Computed values

[r²SCAN] Ca2LaAg2 intermetallic in P4/mbm, No. 127: mean Bader basin volume (Ca) = 16.8 Å³, mean Bader basin volume (La) = 37.3 Å³, mean Bader basin volume (Ag) = 38.1 Å³
[r²SCAN+rVV10] rubidium arsenide Rb2As3 in Fmmm, No. 69: mean Bader basin volume (Rb) = 30.1 Å³, mean Bader basin volume (As) = 37.1 Å³
[r²SCAN] La2IrPt3Al4 intermetallic in P-4m2, No. 115: mean Bader basin volume (La) = 20.9 Å³, mean Bader basin volume (Ir) = 27.1 Å³, mean Bader basin volume (Pt) = 31.6 Å³, mean Bader basin volume (Al) = 7.2 Å³
[r²SCAN] KCmS4 in P4/nbm: mean Bader basin volume (K) = 21.5 Å³, mean Bader basin volume (Cm) = 18.9 Å³, mean Bader basin volume (S) = 25.9 Å³
[r²SCAN] B3Na2O8Sb in P2_1/c, No. 14: mean Bader basin volume (Na) = 9.1 Å³, mean Bader basin volume (Sb) = 8.7 Å³, mean Bader basin volume (B) = 1.4 Å³, mean Bader basin volume (O) = 15.3 Å³
[r²SCAN+U] samarium nickel tin oxide Sm2NiSnO6 in P2_1/c, No. 14: mean Bader basin volume (Sm) = 14.9 Å³, mean Bader basin volume (Ni) = 8.8 Å³, mean Bader basin volume (Sn) = 9.5 Å³, mean Bader basin volume (O) = 12.5 Å³
[r²SCAN] skutterudite As12Fe4La: mean Bader basin volume (La) = 19.6 Å³, mean Bader basin volume (Fe) = 11.2 Å³, mean Bader basin volume (As) = 18.5 Å³
[r²SCAN+rVV10] barium tin telluride Ba3SnTe4 in P4/mmm, No. 123: mean Bader basin volume (Ba) = 29.0 Å³, mean Bader basin volume (Sn) = 30.8 Å³, mean Bader basin volume (Te) = 51.9 Å³
[r²SCAN] yttrium ruthenium germanide Y3RuGe3 in C2/m, No. 12: mean Bader basin volume (Y) = 16.6 Å³, mean Bader basin volume (Ru) = 22.0 Å³, mean Bader basin volume (Ge) = 25.6 Å³
[r²SCAN] ordered SrGa2.5Al1.5 in P-4m2, No. 115: mean Bader basin volume (Sr) = 19.5 Å³, mean Bader basin volume (Ga) = 23.6 Å³, mean Bader basin volume (Al) = 19.0 Å³
[r²SCAN+rVV10] MgInAs in R-3m: mean Bader basin volume (Mg) = 6.8 Å³, mean Bader basin volume (In) = 29.0 Å³, mean Bader basin volume (As) = 39.2 Å³
[r²SCAN] ScTiZn2 intermetallic in P4/mmm, No. 123: mean Bader basin volume (Sc) = 11.6 Å³, mean Bader basin volume (Ti) = 13.5 Å³, mean Bader basin volume (Zn) = 21.3 Å³
[r²SCAN] calcium lanthanum fluoride CaLa2F8 in C2/m, No. 12: mean Bader basin volume (Ca) = 11.7 Å³, mean Bader basin volume (La) = 16.9 Å³, mean Bader basin volume (F) = 12.8 Å³
[r²SCAN] strontium silver neptunium sulfide Sr2Ag2NpS5 in C2/m, No. 12: mean Bader basin volume (Ag) = 20.6 Å³, mean Bader basin volume (Sr) = 19.1 Å³, mean Bader basin volume (Np) = 19.1 Å³, mean Bader basin volume (S) = 27.7 Å³
[r²SCAN+U+rVV10] KTi2Cl7 in P21/m: mean Bader basin volume (K) = 23.5 Å³, mean Bader basin volume (Ti) = 9.5 Å³, mean Bader basin volume (Cl) = 29.6 Å³
[r²SCAN] CaPd2Zn2 in I4/mmm: mean Bader basin volume (Ca) = 14.1 Å³, mean Bader basin volume (Pd) = 22.9 Å³, mean Bader basin volume (Zn) = 16.3 Å³
[r²SCAN] manganese cobalt indium nitride Mn2CoInN in P4/mmm, No. 123: mean Bader basin volume (Mn) = 11.3 Å³, mean Bader basin volume (Co) = 12.2 Å³, mean Bader basin volume (In) = 19.6 Å³, mean Bader basin volume (N) = 9.6 Å³
[r²SCAN+U+rVV10] cesium thallium molybdenum chloride Cs2TlMoCl6 in Fm-3m, No. 225: mean Bader basin volume (Cs) = 41.1 Å³, mean Bader basin volume (Tl) = 27.8 Å³, mean Bader basin volume (Mo) = 13.9 Å³, mean Bader basin volume (Cl) = 32.8 Å³
[r²SCAN+rVV10] SnTaTe2 in P-6m2: mean Bader basin volume (Sn) = 33.8 Å³, mean Bader basin volume (Ta) = 16.0 Å³, mean Bader basin volume (Te) = 31.2 Å³
[r²SCAN] lead actinium gallium oxide PbAc3Ga5O14 in P321, No. 150: mean Bader basin volume (Pb) = 13.4 Å³, mean Bader basin volume (Ga) = 8.6 Å³, mean Bader basin volume (Ac) = 22.0 Å³, mean Bader basin volume (O) = 14.6 Å³
[r²SCAN+rVV10] potassium vanadium selenide K2VSe3 in P-1, No. 2: mean Bader basin volume (K) = 22.1 Å³, mean Bader basin volume (V) = 11.5 Å³, mean Bader basin volume (Se) = 41.6 Å³
[r²SCAN] calcium magnesium selenide CaMgSe2 in R-3m, No. 166: mean Bader basin volume (Ca) = 13.5 Å³, mean Bader basin volume (Mg) = 6.3 Å³, mean Bader basin volume (Se) = 36.5 Å³
[r²SCAN+rVV10] yttrium zinc telluride Y5ZnTe4 in I4/m, No. 87: mean Bader basin volume (Y) = 17.4 Å³, mean Bader basin volume (Zn) = 35.6 Å³, mean Bader basin volume (Te) = 40.3 Å³
[r²SCAN] MnPd3Pt3 in R-3: mean Bader basin volume (Mn) = 10.2 Å³, mean Bader basin volume (Pd) = 14.8 Å³, mean Bader basin volume (Pt) = 16.8 Å³
[r²SCAN] BaPd4Ag8 intermetallic in I4/mmm, No. 139: mean Bader basin volume (Ba) = 24.2 Å³, mean Bader basin volume (Pd) = 18.0 Å³, mean Bader basin volume (Ag) = 18.4 Å³
[r²SCAN] lithium gallosilicate bromide sodalite (BrGa3Li4O12Si3): mean Bader basin volume (Li) = 3.5 Å³, mean Bader basin volume (Ga) = 8.7 Å³, mean Bader basin volume (Si) = 2.8 Å³, mean Bader basin volume (O) = 17.8 Å³, mean Bader basin volume (Br) = 50.5 Å³
[r²SCAN] sodium gold sulfide Na3AuS2 in R-3c, No. 167: mean Bader basin volume (Na) = 9.8 Å³, mean Bader basin volume (Au) = 33.9 Å³, mean Bader basin volume (S) = 37.7 Å³
[r²SCAN] Sr6YGa(BO3)6 in R-3: mean Bader basin volume (Sr) = 16.3 Å³, mean Bader basin volume (Y) = 12.3 Å³, mean Bader basin volume (Ga) = 7.0 Å³, mean Bader basin volume (B) = 1.5 Å³, mean Bader basin volume (O) = 14.8 Å³
[r²SCAN] Zr8Co2IrCu intermetallic in C222, No. 21: mean Bader basin volume (Zr) = 18.3 Å³, mean Bader basin volume (Co) = 19.4 Å³, mean Bader basin volume (Ir) = 25.4 Å³, mean Bader basin volume (Cu) = 19.3 Å³
[r²SCAN] BaMgPd2Ga2 intermetallic in P-3m1, No. 164: mean Bader basin volume (Ba) = 29.6 Å³, mean Bader basin volume (Mg) = 5.9 Å³, mean Bader basin volume (Pd) = 25.9 Å³, mean Bader basin volume (Ga) = 22.0 Å³
[r²SCAN+rVV10] Mo2Se2Te4W in P3m1, No. 156: mean Bader basin volume (W) = 16.4 Å³, mean Bader basin volume (Mo) = 15.2 Å³, mean Bader basin volume (Te) = 31.0 Å³, mean Bader basin volume (Se) = 25.7 Å³
[r²SCAN] Zr3CoP2 in Pnma: mean Bader basin volume (Zr) = 15.1 Å³, mean Bader basin volume (Co) = 13.8 Å³, mean Bader basin volume (P) = 20.6 Å³